crystal & symmetry & case & functional & remark & result \\
\hline
TbMo2Al4 & I4/mmm & - & DFT-r2SCAN & - & compression modulus 141 GPa \\
Y2SiCl2 & P-3m1 & - & r2SCAN+rVV10 & - & n(Y 4d) per atom summed over filled states 1.7; barycentre of the filled part of the Y 4d band referenced to the valence band edge Ev -2.79 eV; n(Si 3p) per atom summed over filled states 3.3; barycentre of the filled part of the Si 3p band referenced to the valence band edge Ev -1.42 eV; n(Cl 3p) per atom summed over filled states 5.4; barycentre of the filled part of the Cl 3p band referenced to the valence band edge Ev -5.22 eV \\
Ca2GeSi & Amm2 & - & DFT-r2SCAN & - & dimensionless electron–phonon coupling λel-ph 0.253; electron mean free path (EMFP) at 300 K 9.128 nm \\
Au2Sn3Pb & P42/mcm & - & DFT-HSE06 & - & theoretical bandgap energy 0.0 eV \\
Sr3Al2O6 & I4/mmm & +2.4% (100) biaxial strain & DFT-PBEsol & - & atomic volume 13 Å³/atom \\
Mg2ZrZn6 & P6/mmm & - & DFT-r2SCAN & - & reflectivity (450 nm) 58 %; reflectivity (550 nm) 63 %; reflectivity (633 nm) 70 %; reflectivity (650 nm) 70 % \\
Au3Zn4 & Immm & - & DFT-r2SCAN & metallic, and in good metals electrons carry most of the heat & bulk modulus divided by modulus of rigidity 6.17; speed of longitudinal sound waves 3.39 km s⁻¹; vt 1.24 km s⁻¹; average speed of sound 1.41 km s⁻¹; Debye temperature (ΘD) 168 K; minimum lattice thermal conductivity κ_min 0.52 W/m·K \\
P6/mmm YCu5(0001) on P-4m2 InGaAs2(001) [zincblende (100)] & - & - & r2SCAN+rVV10 & this method failed a lab check: work of separation & work of separation 1.85 J/m2 \\